Computed values

AcAuSn (F$\bar{4}$3m, #216) by r2SCAN => volume per atom 30.7 A^3/atom
PtBr$_{2}$Cl$_{6}$ (C2/c, #15) by r2SCAN+rVV10 => volume per atom 26.4 A^3/atom
Sc$_{5}$TiRh$_{6}$ (Cmmm, #65) by r2SCAN => volume per atom 16.3 A^3/atom
Mn$_{2}$Ge (Pnma, #62) by r2SCAN => volume per atom 15.1 A^3/atom
Hf$_{0.5}$Zr$_{1.5}$Si (I4/mcm, #140), randomly substituted solid solution by r2SCAN => volume per atom 19.2 A^3/atom
Ru$_{2}$CuAl$_{3}$ (Cmmm, #65) by r2SCAN+SOC => volume per atom 13.1 A^3/atom
Mg4In3Sn (P4/mmm) by PBEsol => volume per atom 22.5 A^3/atom
Ir2MnGa (Fm-3m) by r2SCAN => volume per atom 13.9 A^3/atom
InSnTe$_{3}$ (P$\bar{3}$1m, #162) by LDA => volume per atom 32.5 A^3/atom
Zr$_{2}$Ru$_{5}$B$_{2}$P (P4/mbm, #127) by r2SCAN => volume per atom 12.9 A^3/atom
AlTe (R$\bar{3}$m, #166), initial space group R$\bar{3}$m by rev-vdW-DF2 => volume per atom 31.4 A^3/atom
Li$_{2}$NiNpO$_{6}$ (P1, #1) by r2SCAN+U => volume per atom 10.5 A^3/atom